Simulation summary

InTlI$_2$ in R-3m; HSE06+D3; calculated minimum vertical gap between the valence and conduction bands: 1.91 eV; mass density: 5.87 g/cc; energy relative to the most stable decomposition products: 42 meV per atom
LiCa4B3N6 in Im-3m; HSE; calculated minimum vertical gap between the valence and conduction bands: 4.22 eV